* bcc Ar: GW (G₀W₀@PBEsol) calculated electronic band gap 13.41 eV; vs experiment: Ar (solid): band gap = 14.2 eV (direct)
* orthorhombic NaClO₄ (Cmcm): hybrid DFT (HSE06) calculated min. direct gap 8.24 eV, calculated E_gap with SO coupling 7.89 eV
* MgSeO4 (Pnma), interstitial Li, in equilibrium with the phases into which the crystal would decompose: r²SCAN with HSE06 band edges (remark: further charges may be stable) formation energy E_f of the defect with charge +1 for a Fermi level at the top of the valence band -2.41 eV
* Ta₅Hf₃ (P4/mmm), on the lattice of Ta5Nb3: DFT (r2SCAN) near-Fermi-level density of states (DOS, window half-width ≈ 0.2 eV) 1.359 states/eV per atom
* YBiSe₃ (P2₁/m), bismuth vacancy, in the growth that favours it most: r²SCAN+rVV10 with HSE06 band edges defect formation energy E^f for a mid-gap Fermi level 1.22 eV
* RaSO4 (Pnma): DFT (r2SCAN) mean Bader basin volume V_Bader of Ra 27.1 Å³, mean Bader basin volume V_Bader of S 3.5 Å³, mean Bader basin volume V_Bader of O 15.6 Å³
* Ca₂TiMoO₆ (P1̄): r²SCAN+U rms displacement of Mo along the a axis at 298 K 0.053 Å, root mean square displacement (RMSD) of Mo along the crystallographic b axis at 298 K 0.052 Å, rms vibrational amplitude of molybdenum in the c direction at 298 K 0.050 Å, rms displacement of O along the a axis at 298 K 0.077 Å, root mean square displacement (RMSD) of O along the crystallographic b axis at 298 K 0.079 Å, rms vibrational amplitude of oxygen in the c direction at 298 K 0.080 Å
* ScU4N5 (R-3m): DFT (r2SCAN) largest site-resolved magnetic moment 1.60 μB, magnetic polarization J 0.00 T, modulus of the electron spin polarization P(E_F) 0.00 %, magnetic energy difference ΔE = E_other − E_FM (lowest-energy other order) -44 meV per magnetic atom